{"compound": "ZnInAsTe", "space_group": "R3m", "method": "Boltzmann equation in r2SCAN", "proportion of κ_L due to wave-like phonon tunnelling at 300 K (Boltzmann equation, r2SCAN) [%]": 0.57, "κ_L,max/κ_L,min (r2SCAN, 300 K)": 1.24, "r2SCAN phonon thermal conductivity κ_ph in the direction of poorest heat conduction at 300 K [W/m-K]": 10.14, "mean relative phonon linewidth at 300 K (r2SCAN) [%]": 1.5, "orientation-averaged phonon thermal conductivity at 300 K from r²SCAN Boltzmann transport calculations [W/m-K]": 11.77}
{"compound": "BeZnSn2As4", "space_group": "I-4", "method": "Boltzmann equation in r2SCAN", "proportion of κ_L due to wave-like phonon tunnelling at 300 K (Boltzmann equation, r2SCAN) [%]": 0.25, "κ_L,max/κ_L,min (r2SCAN, 300 K)": 1.2, "r2SCAN phonon thermal conductivity κ_ph in the direction of poorest heat conduction at 300 K [W/m-K]": 16.63, "mean relative phonon linewidth at 300 K (r2SCAN) [%]": 0.4, "orientation-averaged phonon thermal conductivity at 300 K from r²SCAN Boltzmann transport calculations [W/m-K]": 18.39}